Simulation summary

compound	space group	case	functional	remark	result
TaHg3	P-6m2	-	PBEsol	-	density of states within about 0.2 eV of the Fermi level 0.558 states/eV per atom; mean Fermi velocity 4.528 10⁵ m/s; shear modulus (Hill average) 31.90 GPa; Young's modulus (Hill average) 87.40 GPa; elastic constant C11 156.0 GPa; elastic constant C12 100.1 GPa
orthorhombic Sc₂GaSb	Cmcm	-3.6% [001] uniaxial strain, lateral dimensions fixed	r2SCAN	-	density of states within about 0.2 eV of the Fermi level 0.458 states/eV per atom; energy relative to the unstrained cell 12.11 meV/atom; uniaxial stress, positive in tension -4.631 GPa
tetragonal AgCuGa₂	I-4m2	-	HISS+SOC	-	density of states within about 0.2 eV of the Fermi level 0.274 states/eV per atom; mean Fermi velocity 12.82 10⁵ m/s
orthorhombic In₂Ga₂N₃As	Pmm2	-	r2SCAN-L	-	density of states within about 0.2 eV of the Fermi level 0.102 states/eV per atom
tetragonal LaCo₂GeP	I4mm	-	PBEsol+SOC	-	density of states within about 0.2 eV of the Fermi level 0.633 states/eV per atom; largest spin moment on one atom 0.685 μB; largest orbital moment on one atom, in size 0.036 μB
YAu6Al	C2/m	-	PBEsol	-	density of states within about 0.2 eV of the Fermi level 0.300 states/eV per atom; shear modulus (Hill average) 27.66 GPa; Young's modulus (Hill average) 77.77 GPa; Poisson's ratio (Hill average) 0.406; longitudinal speed of sound in a polycrystal 3.393 km/s; transverse speed of sound in a polycrystal 1.351 km/s
orthorhombic CaPtGa₂	Cmcm	(0 0 1) face, thickness t = 3.5 Å	r2SCAN	-	density of states within about 0.2 eV of the Fermi level 0.620 states/eV per atom
hexagonal HfVSe₂Te₂	P-6m2	-	rVV10	-	density of states within about 0.2 eV of the Fermi level 0.526 states/eV per atom; spin polarisation near the Fermi level 24.80 %; elastic constant C11 26.38 GPa; elastic constant C12 65.40 GPa; elastic constant C13 19.61 GPa; elastic constant C33 47.92 GPa
hexagonal Mg₂Ga	P-62m	(10-10) face, thickness t = 4.7 Å	PBEsol	-	density of states within about 0.2 eV of the Fermi level 0.568 states/eV per atom
rhombohedral Au₂CuIn₄	R-3m	-	WC	-	density of states within about 0.2 eV of the Fermi level 0.387 states/eV per atom
monoclinic TiTa₄Mo	C2/m	uniaxially strained by -1.5% along [100]	HSE06	-	density of states within about 0.2 eV of the Fermi level 0.906 states/eV per atom; energy relative to the unstrained cell 2.538 meV/atom; uniaxial stress, positive in tension -3.108 GPa
orthorhombic Ta₃W₅	Cmmm	-	HSE06	-	density of states within about 0.2 eV of the Fermi level 0.489 states/eV per atom
orthorhombic Mo₂RuAl	Immm	-	MS0	-	density of states within about 0.2 eV of the Fermi level 0.443 states/eV per atom; mean Fermi velocity 5.118 10⁵ m/s
Mg4La5Al	P4/mmm	(110) surface, 10.9 Å film	PBEsol	-	density of states within about 0.2 eV of the Fermi level 1.023 states/eV per atom
Sr2RhZn	R3m	(11-20) surface, 6.5 Å film	r2SCAN+D3(BJ)	doubtful	density of states within about 0.2 eV of the Fermi level 0.569 states/eV per atom
orthorhombic Mg₄Sn₃	Immm	1 GPa	HSE06	-	density of states within about 0.2 eV of the Fermi level 0.315 states/eV per atom
tetragonal HfNbZn₆	P4/mmm	-	optB86b-vdW	-	density of states within about 0.2 eV of the Fermi level 0.497 states/eV per atom
Lu3Se2S	Immm	on the lattice of Sc3Se2S	r2SCAN	-	density of states within about 0.2 eV of the Fermi level 0.381 states/eV per atom
triclinic CuInPbTe₃Se	P1	-	SCAN+rVV10	-	density of states within about 0.2 eV of the Fermi level 0.191 states/eV per atom
cubic CrSi	Pm-3m	-	r2SCAN	-	density of states within about 0.2 eV of the Fermi level 0.630 states/eV per atom; mean Fermi velocity 3.557 10⁵ m/s; spin polarisation near the Fermi level -76.84 %; largest spin moment on one atom 1.901 μB
Pt2NiAl3	P-4m2	-	WC	-	density of states within about 0.2 eV of the Fermi level 0.509 states/eV per atom
ZrPdNiSn	F-43m	-	r2SCAN+rVV10	-	density of states within about 0.2 eV of the Fermi level 0.479 states/eV per atom; mean Fermi velocity 4.423 10⁵ m/s
YZnIn5	P4/mmm	-	r2SCAN	-	density of states within about 0.2 eV of the Fermi level 0.386 states/eV per atom
tetragonal NiCu₂Al₄	I4/mmm	-	PBEsol	-	density of states within about 0.2 eV of the Fermi level 0.231 states/eV per atom; shear modulus (Hill average) 69.74 GPa; Young's modulus (Hill average) 177.2 GPa; elastic constant C11 186.0 GPa; elastic constant C12 102.6 GPa; elastic constant C13 99.83 GPa